DFT results

formula, space group, functional, result
HfCr3Zn2N2, Cm, MACE-MPA-0 (machine-learned potential), unit cell volume 386.0 Å³; number of formula units Z 4; volume per atom 12.06 Å³
Ag2GaAlS4, Ama2, r²SCAN+rVV10, unit cell volume 678.2 Å³; number of formula units Z 4; volume per atom 21.19 Å³
Ti3Nb4MoC8, P-4m2, r2SCAN, unit cell volume 171.5 Å³; number of atoms in the cell 16; volume per atom 10.72 Å³
Rb4(O2)2Cl, P2/m, r²SCAN+rVV10, unit cell volume (Z = 1) 237.9 Å³; volume per atom 26.43 Å³